We ran AMSET without the carriers' screening of phonons (r2SCAN's bands fitted to HSE06's, with spin-orbit coupling) on Li2CoRhS4 (P2/m) (temperature: 300, bands: hse06, carriers: holes, doping: 19) and found that its hole mobility at 300 K (AMSET) is 97 cm2/V·s, its AMSET-calculated p-type mobility at 300 K along the axis with the second-highest mobility is 111 cm2/V·s, its polar optical phonon (POP) fraction of intrinsic hole scattering at 300 K is 97 %, its intrinsic hole–polar-phonon scattering rate at 300 K is 22.2 per ps, its μ_p from AMSET at 300 K and 10¹⁹ holes/cm³ is 47 cm2/V·s and its AMSET electrical conductivity at 300 K for a hole concentration of 10¹⁹ cm⁻³ is 75 S/cm.
We ran AMSET in r2SCAN with spin-orbit coupling on SiBrCl (P21/m) (temperature: 300, carriers: holes, doping: 19) and found that its hole mobility at 300 K (AMSET) is 20 cm2/V·s, its p-type Seebeck coefficient S (10¹⁹ cm⁻³, 300 K, AMSET) is 392 μV K⁻¹ and its p-type PF_max (AMSET, 300 K) is 10.6 μW/(cm K²).
We ran AMSET in r2SCAN with spin-orbit coupling on La2O2Te (I4/mmm, No. 139) (temperature: 300, carriers: holes, doping: 19) and found that its hole mobility at 300 K (AMSET) is 22 cm2/V·s, its p-type Seebeck coefficient S (10¹⁹ cm⁻³, 300 K, AMSET) is 247 μV K⁻¹ and its p-type PF_max (AMSET, 300 K) is 11.2 μW/(cm K²).
When Sn2KRbO3 (R-3m, No. 166) (temperature: 300, carriers: holes, doping: 19) is calculated with AMSET in r2SCAN with spin-orbit coupling, the hole mobility at 300 K (AMSET) is 35 cm2/V·s, the p-type Seebeck coefficient S (10¹⁹ cm⁻³, 300 K, AMSET) is 136 μV K⁻¹ and the p-type PF_max (AMSET, 300 K) is 3.2 μW/(cm K²).
When ordered Mg0.5Hg0.5O (R-3m, No. 166) (temperature: 300, bands: hse06, carriers: holes, doping: 19) is calculated with AMSET (r2SCAN's bands fitted to HSE06's, with spin-orbit coupling), the hole mobility at 300 K (AMSET) is 16 cm2/V·s, the AMSET-calculated p-type mobility at 300 K along the axis with the second-highest mobility is 13 cm2/V·s, the polar optical phonon (POP) fraction of intrinsic hole scattering at 300 K is 91 %, the intrinsic hole–polar-phonon scattering rate at 300 K is 46.3 per ps, the μ_p from AMSET at 300 K and 10¹⁹ holes/cm³ is 10 cm2/V·s and the AMSET electrical conductivity at 300 K for a hole concentration of 10¹⁹ cm⁻³ is 16 S/cm.